formula & space group & functional & result \\
\hline
Li$_2$GeVO$_4$ & Pmn2$_1$ & PBE+U & M$_{tot}$ 0.00 μB per formula unit \\
SrTh$_3$CN$_3$ & Pm-3m & DFT-HSE06 & magnetic moment 0.00 μB/formula unit \\